[DFT (PBEsol)] Mo2Ru2CoIrSi6 (Fmm2), sheared by +1.2% between the [010] and [001] axes: density of states N(E) averaged over approximately EF ± 0.4 eV = 0.451 states/eV per atom, total energy per atom referenced to zero strain = 0.222 meV atom⁻¹, shear stress τ = 0.401 GPa
[r2SCAN meta-GGA] BaZnIn2Sn (Imm2): optical reflectivity R at 450 nm = 61 %, optical reflectivity R at 550 nm = 58 %, optical reflectivity R at 633 nm = 58 %, optical reflectivity R at 650 nm = 58 %
[HSE06 hybrid DFT] ScInS2 (R3m), -1.2% (0001) biaxial strain: a = 3.688 Å, cell parameter along the c axis = 22.74 Å, mass per unit volume = 4.163 g cm⁻³, ⟨dNN⟩ = 2.713 Å, distance from sulfur to the closest atom in its first coordination shell = 2.575 Å, longest S–neighbour distance in the first coordination sphere = 2.582 Å
[r²SCAN+U] BaV10O15 (Cmce): electron density-of-states effective mass = 11 m₀, effective density of states in the conduction band at 300 K = 9.1e+20 cm⁻³, splitting between the lowest CB and the next like-spin CB = 0.00 eV, density of states effective mass of holes = 24 m₀, effective density of states for holes at T = 300 K = 3e+21 cm⁻³, spacing between the uppermost valence band and the next one of like spin = 0.00 eV
[r²SCAN+rVV10] C(100) (Fd-3m)/ZnIn2Se4(100) (I-4) interface: shortest interfacial contact distance = 1.93 Å
[r²SCAN+rVV10] La6Ir2TeSe3 (0 0 1) surface (C2/m), a half-occupied layer of Te termination above La: WF = 3.6 eV
[DFT-LDA] Na2Rh (Fm-3m), under 4 GPa pressure: net magnetic moment μ = 0.0 Bohr magnetons per atom
[r²SCAN shifted to the HSE06 gap with spin–orbit coupling] Ba2MgBiSb (Cmc21): calculated onset energy in excess of the band gap Eg = 0.21 eV, direct optical absorption onset E_onset at 10 μm⁻¹ = 1.73 eV, α_dir(589 nm) = 23 per μm, theoretical maximum power conversion efficiency of a 0.5 μm thick solar cell from direct absorption = 24.4 %
[r²SCAN+U] SrNiF4 (I4/mcm): TCW = 6.0 K
[HSE06 hybrid DFT] SrY2O4 (1 0 0) surface (Cmcm), SrY2O4 termination above SrY2O4, from the bulk band edges: surface electron affinity (EA) = 1.5 eV
[rev-vdW-DF2] PtNO2F6 (Cmmm): density of states N(E) averaged over approximately EF ± 0.2 eV = 0.671 states/eV per atom, spin polarization ratio near the Fermi energy = -78.87 %, largest on-site spin moment = 0.503 μB
[r2SCAN meta-GGA] NaBa2TcH6 (Fm-3m): energy above the ground-state hull = 0.0 meV atom⁻¹, cohesion energy = 3.05 eV per atom, mass per unit volume = 4.90 g cm⁻³
[r2SCAN meta-GGA] Nb2PdPt9 (P4/mmm): principal EFG component Vzz at the Nb site = -0.40 ×10²¹ V/m², η of the EFG at Nb = 0.00, Nb quadrupolar coupling magnitude = 3.08 MHz, highest-frequency Nb NQR line = 0.513 MHz, principal EFG component Vzz at the Pd site = -2.12 ×10²¹ V/m², η of the EFG at Pd = 0.00
[r2SCAN meta-GGA] Na3SmDy2S6 (C2/m) (remark: 4f levels left out): energy above the ground-state hull = 1 meV atom⁻¹, mass per unit volume = 4.44 g cm⁻³
[r2SCAN meta-GGA] MoO3 (Pc), calculated at 300 K: lattice thermal conductivity = 4.5 W/mK, lattice thermal conductivity κ_pure of isotopically pure material = 4.6 W/mK, κ_lat (grain size 100 nm) = 3.9 W/mK, lattice component of thermal diffusivity = 2.1 mm²/s, CV per unit volume = 2.21 MJ/(m³ K), anharmonic linewidth/frequency (heat-capacity-weighted, %) = 2.1
[r²SCAN+rVV10] KIn2UCl8 (P2/m): energy above the ground-state hull = 151 meV atom⁻¹, cohesion energy = 3.59 eV per atom, mass per unit volume = 3.41 g cm⁻³, SOC-corrected formation energy = -1.702 eV per atom
[r2SCAN meta-GGA] CsPu2O8 (P1): electron density-of-states effective mass = 15 m₀, effective density of states in the conduction band at 300 K = 1.5e+21 cm⁻³, splitting between the lowest CB and the next like-spin CB = 0.71 eV, opposite-spin CB edge relative to the overall CB minimum = 0.22 eV, hole mass = 45 m₀, density of states effective mass of holes = 19 m₀
[r2SCAN meta-GGA] Sr6HfO8 (Fm-3m): calculated energy gap = 4.1 eV
[r²SCAN+rVV10] MgGa2SiN4 (I-42m): E_form = -1.0 eV per atom
[r²SCAN+rVV10] BiCu2GaSe4 (I-42m): energy above the ground-state hull = 89 meV atom⁻¹, cohesion energy = 3.44 eV per atom, mass per unit volume = 6.18 g cm⁻³, SOC-corrected formation energy = -0.334 eV per atom
[DFT-LDA] Zn2SeTe (P3m1): calculated energy gap = 0.3 eV [expt.: ZnSe0.5Te0.5 (alloy, F-43m): band gap = 2.12 eV]
[r²SCAN shifted to the HSE06 gap with spin–orbit coupling] Ba2PbTe3 (Immm): long-wavelength index of refraction = 2.93, high-frequency relative permittivity = 8.56, n(589 nm) = 3.77, long-wavelength Δn = 0.303, Δn at 589 nm = 1.109, direct optical absorption onset E_onset at 1 μm⁻¹ = 1.86 eV
[HSE06 hybrid DFT] VOF2 (P1): calculated min. direct gap = 2.99 eV
[r²SCAN+U] Co2Ti3W(PO4)6 (R3): local magnetic moment on W = -1.41 μB